DFT results

## TaV5 (Cmmm)
r²SCAN results
N(E) within ~0.2 eV of E_F: 1.590 states/eV per atom
direction-averaged Drude plasma frequency: 6.104 eV
⟨ρλ⟩ (orientational average): 5.038 10⁻¹⁶ Ω m²